formula	space group	case	theory	total magnetic moment per atom [μ_B/atom]	expt.
AlCoMn<sub>2</sub>	F-43m	-	r2SCAN	0.49	saturation moment per atom 0.5 μB (inverse Heusler)
NiRh<sub>5</sub>Ir<sub>4</sub>(1 1 0)	P4/mmm	thickness t = 5.7 Å	PBEsol	0.00	-
Pt<sub>2</sub>Pd<sub>9</sub>Mn	P4/mmm	-	r2SCAN	0.65	-
OsCuO<sub>3</sub>	R-3c	-	HSE06	0.00	-